vdW-DF-cx predicts that Ge5Sn (space group I-4m2) has a unit cell volume (Z = 2) of 309.4 Å³. rVV10 predicts that SrCaI4 (space group P2/m) has a cell volume V (6 atoms) of 254.5 Å³. r2SCAN gives La2Rh7 (space group R-3m) a volume of the conventional unit cell (hexagonal axes) of 961.7 Å³ and a number of formula units Z of 6. PET-OMat-S (machine-learned potential) predicts that InGaNAs (space group R3m) has a unit cell volume (hexagonal axes) of 474.5 Å³, a number of formula units Z of 6 and a volume per atom of 19.77 Å³. GFN1-xTB (tight binding) predicts that silicon carbide (space group C2/m) has a unit cell volume (Z = 8) of 184.9 Å³. r2SCAN0 gives Ba4Ge3S9Cl2 (space group P63) a unit cell volume of 1025 Å³ and a number of formula units Z of 2. r2SCAN+U predicts that Sr2Cr2O7 (space group P-1) has a conventional cell volume of 631.4 Å³ and a number of formula units Z of 4. r2SCAN gives Li5GdAg4 (space group C2/m) a unit-cell volume (Z = 4) of 724.4 Å³.